DFT results

crystal  symmetry  method  net spin moment [μB/atom]
NaZnSb (sodium zinc antimonide)  P4/nmm, #129  DFT-r2SCAN  0.00